First-principles data

At the r2SCAN level, rhombohedral Pt$_{2}$Ti$_{4}$C$_{3}$ in R$\bar{3}$m shows a volume of the conventional unit cell (hexagonal axes) of 326.7 Å³ and a number of atoms in the cell of 27.
At the r2SCAN+rVV10 level, orthorhombic Li$_{2}$CsI$_{2}$Cl in Cmcm shows a unit-cell volume of 809.8 Å³, a number of formula units Z of 4 and a volume per atom of 33.74 Å³.
According to r2SCAN, tetragonal Sn$_{7}$Ni$_{5}$ in I4mm has a volume of the unit cell (24 atoms) of 435.1 Å³ and a volume per atom of 18.13 Å³.
At the MACE-MPA-0 (machine-learned potential) level, MgZn2O3 in P3m1 shows a volume of the conventional unit cell (Z = 2) of 148.2 Å³.
According to Stillinger-Weber (force field), cubic Cd$_{3}$ZnS$_{4}$ in P$\bar{4}$3m has a unit-cell volume of 188.3 Å³ and a number of formula units Z of 1.
According to LDA, cubic ordered Al$_{0.25}$In$_{0.75}$N in Pm$\bar{3}$m has a unit cell volume of 92.33 Å³ and a number of atoms in the cell of 8.
At the r2SCAN level, tetragonal IrBa$_{3}$O$_{6}$ in P4/mnc shows a unit cell volume (20 atoms) of 336.0 Å³ and a volume per atom of 16.80 Å³.
At the HSE06 level, the silver copper aluminum telluride AgCuAl2Te4 in No. 121 shows a unit cell volume (Z = 2) of 465.4 Å³ and a volume per atom of 29.08 Å³.
According to PBE, the Tb-Ni-Sn compound TbNiSn4 in No. 65 has a unit cell volume of 568.8 Å³, a number of atoms in the cell of 24 and a volume per atom of 23.70 Å³.
According to rMS-RPBEl, cubic AlNi$_{4}$U in F$\bar{4}$3m has a cell volume of 314.8 Å³, a number of atoms in the cell of 24 and a volume per atom of 13.12 Å³.
According to PBEsol, galena (lead sulphide) in Fm$\bar{3}$m has a volume of the unit cell of 205.1 Å³ and a number of atoms in the cell of 8.
According to CHGNet 0.3.0 (machine-learned potential), PbSb2O6 in P-31m has a conventional cell volume (Z = 1) of 136.5 Å³.
According to SevenNet-0 (machine-learned potential), monoclinic Mo$_{8}$W$_{2}$Nb in C2/m has a volume of the unit cell of 356.7 Å³ and a number of atoms in the cell of 22.
At the r2SCAN level, CaHfZrN3 in P-3m1 shows a unit cell volume of 151.7 Å³ and a number of atoms in the cell of 12.
According to r2SCAN, Sn7Ge16WO48 in C2 has a cell volume V (144 atoms) of 1911 Å³.
According to PET-OMat-S (machine-learned potential), C11b AlCr$_{2}$ has a unit-cell volume of 77.17 Å³ and a number of formula units Z of 2.
At the LDA level, orthorhombic oxygen in Cmcm shows a unit cell volume (8 atoms) of 82.74 Å³.
According to LDA, 1T-HfS2 in P-3m1 has a unit-cell volume of 62.04 Å³ and a number of formula units Z of 1.
According to PET-OMAD-S (machine-learned potential), Zn6SSe5 in Cm has a conventional cell volume of 523.9 Å³ and a number of formula units Z of 2.
At the MACE-MPA-0 (machine-learned potential) level, hexagonal CuPtBa$_{2}$Sb$_{2}$ in P$\bar{6}$m2 shows a volume of the conventional unit cell (Z = 1) of 179.0 Å³.
According to PET-OMAD-S (machine-learned potential), monoclinic HgCd$_{3}$SSe$_{3}$ in Pm has a unit cell volume of 219.3 Å³ and a number of formula units Z of 1.
According to SevenNet-0 (machine-learned potential), rhombohedral strontium fluorotitanate in R$\bar{3}$m has a unit cell volume (hexagonal axes, 24 atoms) of 325.9 Å³ and a volume per atom of 13.58 Å³.
According to SG4, tetragonal InLa$_{2}$CaO in P4/mmm has a volume of the unit cell of 122.1 Å³, a number of atoms in the cell of 5 and a volume per atom of 24.43 Å³.
According to PBEsol, tetragonal In$_{2}$AuPd$_{11}$Sc$_{2}$ in I4/mmm has a cell volume V of 500.0 Å³ and a number of formula units Z of 2.
At the TPSS level, Sr2AuSb in Fm-3m shows a volume of the unit cell (Z = 4) of 491.9 Å³.
At the r2SCAN level, SrLaAgSn in F-43m shows a cell volume V (Z = 4) of 485.6 Å³.
According to TM, Ti2TaNb3 in Cmmm has a unit cell volume of 210.0 Å³, a number of formula units Z of 2 and a volume per atom of 17.50 Å³.
At the HSE06 level, rhombohedral TaRb$_{3}$SeTe$_{3}$ in R3m shows a unit cell volume (hexagonal axes) of 1030 Å³ and a number of formula units Z of 3.
According to PBEsol, monoclinic Ti$_{3}$HfO$_{8}$ in Cm has a cell volume V of 299.3 Å³, a number of formula units Z of 2 and a volume per atom of 12.47 Å³.
According to revPBE, tetragonal cadmium telluromolybdate in P$\bar{4}$2$_{1}$m (remark: it relaxed far from the starting structure) has a unit cell volume of 317.5 Å³, a number of formula units Z of 2 and a volume per atom of 17.64 Å³.
At the MACE-MPA-0 (machine-learned potential) level, tetragonal Au$_{8}$Fe in I4/mmm shows a unit cell volume of 315.8 Å³, a number of formula units Z of 2 and a volume per atom of 17.54 Å³.
According to PBE, OsPSb in Pmn21 has a unit-cell volume of 110.0 Å³ and a number of atoms in the cell of 6.